DFT results

According to HSE06, alpha-GeTe (R3m) has a min. optical phonon freq. at Γ (imag. as negative) of 107.1 1/cm.